Calculated properties

1. Cd2SnPbP3As (P1): MACE-MPA-0 (machine-learned potential) unit cell volume (8 atoms) 224.3 Å³
2. MnIr3 (Pm-3m): MACE-MPA-0 (machine-learned potential) unit cell volume (4 atoms) 56.44 Å³
3. BaCaV2O7 (Pnma): r²SCAN+U unit cell volume 664.8 Å³, number of atoms in the cell 44
4. Mn2Ge (Fm-3m): r2SCAN unit cell volume 212.5 Å³, number of formula units Z 4